Ba₂LaYS₄ (space group #10) | r2SCAN+rVV10 | minimum Y–S interatomic distance: 2.81 Å | minimum La–S interatomic distance: 2.92 Å | minimum Ba–S interatomic distance: 3.10 Å
LiCu₃ZrS₄ (space group #215) | DFT-r2SCAN | minimum Zr–S interatomic distance: 2.39 Å | minimum Cu–S interatomic distance: 2.41 Å | minimum Li–S interatomic distance: 2.45 Å
HfCu₂Ag (space group #225) | DFT-r2SCAN | minimum Cu–Ag interatomic distance: 2.70 Å | minimum Hf–Cu interatomic distance: 2.70 Å
LuNi2B2 (space group C2/c) | DFT-r2SCAN | B–B nearest-neighbor distance: 1.74 Å | minimum Ni–B interatomic distance: 1.99 Å | minimum Lu–B interatomic distance: 2.65 Å
Hf3NiRhAuAl3 (space group P-6) | DFT-r2SCAN | minimum Ni–Al interatomic distance: 2.45 Å | minimum Hf–Rh interatomic distance: 2.71 Å | minimum Au–Al interatomic distance: 2.72 Å
PtSiP (space group #61) | DFT-r2SCAN | minimum Si–P interatomic distance: 2.27 Å | minimum Pt–Si interatomic distance: 2.38 Å
Ni2GaAl4 (space group R-3m) | DFT-r2SCAN | minimum Ni–Ga interatomic distance: 2.35 Å | minimum Ni–Al interatomic distance: 2.39 Å
hollandite KRu₄O₈ | DFT-r2SCAN | minimum Ru–O interatomic distance: 1.91 Å | minimum K–O interatomic distance: 2.92 Å
V₂CrCo₃ (space group #65) | DFT-r2SCAN | minimum V–Co interatomic distance: 2.45 Å | minimum Cr–Co interatomic distance: 2.50 Å
Ta₅W₄Pt (space group #123) | DFT-r2SCAN | minimum Ta–W interatomic distance: 2.75 Å | minimum Ta–Pt interatomic distance: 2.82 Å
LaYCu₂As₄ (space group #99) | DFT-r2SCAN | minimum Cu–As interatomic distance: 2.48 Å | As–As nearest-neighbor distance: 2.79 Å | minimum Y–As interatomic distance: 2.98 Å | minimum La–As interatomic distance: 3.06 Å
BaYCu₂O₅ (space group #123) | DFT-r2SCAN | minimum Cu–O interatomic distance: 1.96 Å | minimum Y–O interatomic distance: 2.39 Å | minimum Ba–O interatomic distance: 2.73 Å
Cs₄KPu₃O₁₂ (space group #71) | DFT-r2SCAN | minimum Pu–O interatomic distance: 1.82 Å | minimum K–O interatomic distance: 2.62 Å | minimum Cs–O interatomic distance: 3.16 Å
dipotassium tetraiodozincate (K₂ZnI₄) (space group #4) | r2SCAN+rVV10 | minimum Zn–I interatomic distance: 2.61 Å | minimum K–I interatomic distance: 3.49 Å
Pd₅Bi₄ (space group #12) | DFT-r2SCAN | Pd–Pd nearest-neighbor distance: 2.77 Å | minimum Pd–Bi interatomic distance: 2.86 Å
La₃CuSnSe₇ (space group #173) | r2SCAN+rVV10 | minimum Cu–Se interatomic distance: 2.37 Å | minimum Sn–Se interatomic distance: 2.49 Å | minimum La–Se interatomic distance: 2.96 Å
BaCrP₂O₇ (space group #2) | r2SCAN+U | minimum P–O interatomic distance: 1.49 Å | minimum Cr–O interatomic distance: 2.03 Å | minimum Ba–O interatomic distance: 2.68 Å
L12 ThRh₃ | DFT-r2SCAN | minimum Th–Rh interatomic distance: 2.90 Å
CaMg3Ni2 (space group P6/mmm) | DFT-r2SCAN | minimum Mg–Ni interatomic distance: 2.62 Å | minimum Ca–Ni interatomic distance: 2.93 Å
Zr₂IrAl (space group #11) | DFT-r2SCAN | minimum Ir–Al interatomic distance: 2.72 Å | minimum Zr–Ir interatomic distance: 2.73 Å
CsPH₂Cl₈ (space group #2) | r2SCAN+rVV10 | minimum H–Cl interatomic distance: 1.30 Å | minimum P–Cl interatomic distance: 2.15 Å | minimum Cs–Cl interatomic distance: 3.55 Å
La₂Ir₂Al (space group #64) | DFT-r2SCAN | minimum Ir–Al interatomic distance: 2.55 Å | minimum La–Ir interatomic distance: 3.02 Å
Sm2Pt3Ge5 (space group Ibam) | DFT-r2SCAN | minimum Pt–Ge interatomic distance: 2.43 Å | minimum Sm–Ge interatomic distance: 3.03 Å
Mg₆IrPt₅ (space group #65) | DFT-r2SCAN | minimum Mg–Ir interatomic distance: 2.70 Å | minimum Mg–Pt interatomic distance: 2.71 Å
Pd₆AlSe₂ (space group #107) | DFT-r2SCAN | minimum Pd–Se interatomic distance: 2.42 Å | minimum Pd–Al interatomic distance: 2.70 Å | Pd–Pd nearest-neighbor distance: 2.72 Å
ThSc3Ru4 (space group R-3m) | DFT-r2SCAN | minimum Sc–Ru interatomic distance: 2.68 Å | minimum Th–Ru interatomic distance: 2.84 Å
Nb₂FeGa₃ (space group #194) | DFT-r2SCAN | minimum Fe–Ga interatomic distance: 2.49 Å | minimum Nb–Ga interatomic distance: 2.92 Å
Ra₂PtScO₆ (space group #225) | DFT-r2SCAN | minimum Pt–O interatomic distance: 2.01 Å | minimum Sc–O interatomic distance: 2.12 Å | minimum Ra–O interatomic distance: 2.92 Å
UGeCl₆ (space group #148) | r2SCAN+U | minimum U–Cl interatomic distance: 2.64 Å | minimum Ge–Cl interatomic distance: 2.66 Å
SrCaMgBr6 (space group P-31c) | r2SCAN+rVV10 | minimum Mg–Br interatomic distance: 2.68 Å | minimum Ca–Br interatomic distance: 2.87 Å | minimum Sr–Br interatomic distance: 3.05 Å
MoCrMn4 (space group F-43m) | DFT-r2SCAN | Mn–Mn nearest-neighbor distance: 2.44 Å | minimum Cr–Mn interatomic distance: 2.87 Å | minimum Mo–Mn interatomic distance: 2.87 Å
CrFe3Sb4 (space group P-3m1) | DFT-r2SCAN | Fe–Fe nearest-neighbor distance: 2.56 Å | minimum Fe–Sb interatomic distance: 2.66 Å | minimum Cr–Sb interatomic distance: 2.78 Å